Computed values

PBEsol + SOC predicts that Ir₄Nb₃Ti (P4/mmm) has a resistivity at room temperature with current parallel to a of 27 μΩ-cm and a c-axis resistivity at room temperature of 49 μΩ-cm.

r2SCAN meta-GGA predicts that SmZn₅ (P6/mmm) has a resistivity at room temperature with current parallel to a of 28 μΩ-cm and a c-axis resistivity at room temperature of 17 μΩ-cm.

r2SCAN meta-GGA predicts that Rh4AlSi3 (R3) has a resistivity at room temperature with current parallel to a of 95 μΩ-cm and a c-axis resistivity at room temperature of 87 μΩ-cm.

GGA-PBEsol gives FePt₅ (Cmmm) a resistivity at room temperature with current parallel to a of 11 μΩ-cm, an electrical resistivity along the b axis at room temperature of 17 μΩ-cm and a c-axis resistivity at room temperature of 14 μΩ-cm.